DFT results

r2SCAN predicts that La2IrPt3Si4 [P-4m2] has a plasma energy ħω_p of 3.91 eV, a root-mean-square Fermi velocity of 4.27 ×10⁵ m/s, a resistivity–mean free path product (ρλ) of 14.9 ×10⁻¹⁶ Ω m², a lowest Drude plasma frequency of 2.29 eV, a largest principal plasma frequency of 4.50 eV and a product of bulk resistivity and mean free path (ρ0λ) along the optimal axis of 11.4 ×10⁻¹⁶ Ω m².

r²SCAN+rVV10 predicts that C4H7CuNO5 [P21/c] has a net magnetic moment μ of 0.06 μ_B/atom.

HSE06 predicts that ZnGaAlF6 [P312] has a calculated minimum direct band gap of 5.72 eV and a calculated Eg^SOC of 5.53 eV.

r²SCAN+rVV10 gives AgGaSiSe4 [I-4] (at 300 K) a frequency ω at which the normalized cumulative κL of 100 nm grains reaches 50% of 34 1/cm and a frequency ω at which the normalized cumulative κL of 100 nm grains reaches 90% of 82 1/cm.

r2SCAN gives Os-189 Mossbauer data on K3FeOs2O9 [P-3m1] an Os isomer shift relative to a ¹⁸⁹Ir source of -0.77 mm/s.

PBEsol gives MnHgS2 [P3m1] a net magnetic moment μ of 1.25 μ_B/atom.

r2SCAN gives the (111) surface plane of Cu2Au [Cmmm] a surface energy of 1.41 J m⁻².

PBEsol predicts that InAl4P2As3 [I-4m2] has a formation energy from the elements of -0.42 eV atom⁻¹.